{"compound": "rhombohedral CaInF3", "space_group": "R3m", "system": "absolute temperature 300 K", "method": "r²SCAN", "median mean free path (MFP) of heat-conducting phonons [nm]": 20, "v_median of heat-carrying phonons [km/s]": 2.0, "median relaxation time of heat-carrying phonons [ps]": 10}
{"compound": "A15 Ti3Ir", "space_group": "Pm-3n", "method": "r2SCANh", "spin moment per Ti atom [μB]": 0.33}
{"compound": "tetragonal Ta8AlGaGe2", "space_group": "P422", "system": "ε_biax = +1.2% in the (001) plane", "method": "HISS+SOC", "volume [Å³ per atom]": 17}
{"compound": "Ca2PdAu3Zn4", "space_group": "P-4m2", "method": "r²SCAN", "average net Bader charge per Ca atom [e]": 1.46, "average net Bader charge per Pd atom [e]": -0.51, "average net Bader charge per Au atom [e]": -1.12, "average net Bader charge per Zn atom [e]": 0.23}
{"compound": "Pt5Pd3", "space_group": "P4/mmm", "system": "neutral Pt vacancy (site 2 of 3), 32-atom cell", "method": "r²SCAN", "average outward relaxation of the first-neighbor shell around the defect [angstrom]": -0.049, "maximum host-atom displacement Δr_max [angstrom]": 0.083}
{"compound": "cubic SrCu", "space_group": "Pm-3m", "system": "(110)-oriented surface", "method": "r²SCAN", "remark": "on (110), N next to Sr, H to Cu and Sr", "r2SCAN activation energy for NH3 dissociation from the gas phase [eV]": 0.07, "r²SCAN barrier height ΔE‡ for dissociating adsorbed NH3 [eV]": 0.78, "TS energy for NH3 bond scission calculated with the r2SCAN meta-GGA [eV]": 0.07, "dissociative chemisorption energy of NH3 with fragments on neighbouring sites at the r²SCAN level [eV]": -1.59}
{"compound": "tetragonal Sc2CoGaSe", "space_group": "P4/nmm", "method": "r2SCAN+SOC", "Co orbital magnetic moment (spin quantization axis along c) [μB]": 0.047, "Co orbital magnetic moment (spin quantization axis along a) [μB]": 0.051}
{"compound": "CdSiN2", "space_group": "Pna21", "method": "r²SCAN", "ε(0)": 11}
{"compound": "monoclinic Ba3Ca2Si2N6", "space_group": "C2/c", "system": "missing Ca atom", "method": "r2SCAN with HSE06 band edges", "PL FWHM (300 K, electron capture, initial charge -1) [eV]": 0.40}
{"compound": "Pd3Ga2Sn4", "space_group": "P-3m1", "method": "r²SCAN", "bulk elastic modulus [GPa]": 91}
{"compound": "monoclinic Ca4LuO(BO3)3 (LuCOB)", "space_group": "Cm", "system": "absolute temperature 300 K", "method": "r²SCAN", "b-axis lattice thermal conductivity [W/mK]": 1.5}
{"compound": "Ba2PrInSe5", "space_group": "Cmc21", "method": "r2SCAN+rVV10", "formation energy per atom [eV/atom]": -1.9}
{"compound": "rhombohedral Y2MnRh3", "space_group": "R-3m", "method": "r²SCAN", "remark": "metallic, and in good metals electrons carry most of the heat", "K/G": 2.71, "P-wave velocity V_P [km/s]": 4.85, "transverse wave speed c_T [km/s]": 2.41, "average speed of sound [km/s]": 2.71, "Debye temp. [K]": 309, "minimum lattice thermal conductivity [W/mK]": 0.79}
{"compound": "monoclinic Y4CPS2", "space_group": "P2/m", "method": "r²SCAN", "N(E_F) [per eV per atom]": 0.20}
{"compound": "trigonal PtIrNi2Si2", "space_group": "P3m1", "method": "SCAN", "formation energy per atom [eV/atom]": -0.5}
{"compound": "Ba2MgPd4Bi3", "space_group": "P-4m2", "method": "r2SCAN+rVV10", "resistivity × MFP, worst axis [×10⁻¹⁶ Ω m²]": 47.8}
{"compound": "orthorhombic CsKS2", "space_group": "Imm2", "method": "r²SCAN", "volume [Å³ per atom]": 39}
{"compound": "trigonal SrMoAsO6", "space_group": "P312", "method": "PET-OMat-S (machine-learned potential)", "lowest zone-center optical phonon frequency (negative if imaginary) [cm^-1]": 120.4}
{"compound": "NiNb2S4TeSe", "space_group": "P-1", "method": "rVV10", "Hill shear modulus [GPa]": 18.74, "Young's modulus E in the Hill approximation [GPa]": 48.55, "highest zone-center phonon frequency of the computed cell [cm^-1]": 360.3, "energy relative to the composition-weighted average of NiNb2S4Se2 and NiNb2S4Te2 in their C2/m forms [meV atom⁻¹]": -0.273, "Poisson's ratio (Hill)": 0.295}
{"compound": "triclinic AgIn3Se5", "space_group": "P1", "method": "r2SCAN+rVV10", "silver electric field gradient (V_zz) [×10²¹ V/m²]": 6.54, "electric field gradient asymmetry η at the silver nucleus": 0.34}
{"compound": "orthorhombic Pr2GaSbO7", "space_group": "Imma", "method": "r²SCAN", "remark": "4f levels left out", "formation energy relative to the convex hull [meV atom⁻¹]": 18, "mass density [g/cc]": 6.75, "DFT+SOC formation energy [eV/atom]": -2.678}
{"compound": "orthorhombic RbCuHfTeS2", "space_group": "Cmcm", "method": "r2SCAN+rVV10", "number of electrons in occupied 4p states per Rb atom": 6.0, "centroid of the occupied Rb 4p PDOS (E_VBM = 0) [eV]": -12.44, "number of electrons in occupied 3d states per Cu atom": 9.7, "centroid of the occupied Cu 3d PDOS (E_VBM = 0) [eV]": -3.34, "number of electrons in occupied 5d states per Hf atom": 2.7, "number of electrons in occupied 5s states per Te atom": 1.8}
{"compound": "orthorhombic MgZrCdTl", "space_group": "Pmmm", "method": "r²SCAN", "computed band-gap energy [eV]": 0.0}
{"compound": "tetragonal La2Pt3InGa4", "space_group": "P-4m2", "system": "neutral interstitial Pt, 30-atom supercell", "method": "r2SCAN+SOC", "density of states N(E) averaged over approximately E_F ± 0.4 eV [states/eV per atom]": 0.470}
{"compound": "Zn3CoFe8O16", "space_group": "P-4m2", "method": "r²SCAN", "maximum local magnetic moment [μB]": 3.91, "magnetisation μ_0M [T]": 0.00, "energy by which FM order is favored over the best competing order [meV per magnetic atom]": -65}
{"compound": "monoclinic Y6SnSi2Te3", "space_group": "C2/m", "method": "r2SCAN+rVV10", "number of electrons in occupied 3p states per Si atom": 3.3, "barycentre of the filled part of the Si 3p band referenced to the Fermi energy [eV]": -1.39, "number of electrons in occupied 5s states per Te atom": 1.7, "barycentre of the filled part of the Te 5s band referenced to the Fermi energy [eV]": -11.82, "number of electrons in occupied 5p states per Te atom": 4.6, "barycentre of the filled part of the Te 5p band referenced to the Fermi energy [eV]": -3.47}
{"compound": "orthorhombic Nd2HfS5", "space_group": "Pnma", "method": "r²SCAN", "Nd phonon band center [cm^-1]": 113, "Hf phonon band center [cm^-1]": 116, "S phonon band center [cm^-1]": 245}
{"compound": "Cd2Hg3S3Se2", "space_group": "Imm2", "method": "r²SCAN", "computed lowest direct band-gap energy E_dir [eV]": 0.214}
{"compound": "monoclinic KLiMoCl6", "space_group": "Cc", "method": "r2SCAN+U+rVV10", "magnetisation μ_0M [T]": 0.098}
{"compound": "cubic Rb3NbTe4", "space_group": "I-43m", "method": "HSE06", "computed E_g (direct) [eV]": 1.74}
{"compound": "hexagonal Cr4GaC2S", "space_group": "P-6m2", "method": "r²SCAN", "resistivity × MFP, worst axis [×10⁻¹⁶ Ω m²]": 474}
{"compound": "MgTi3Ni4", "space_group": "R-3m", "method": "r²SCAN", "bulk elastic modulus [GPa]": 144}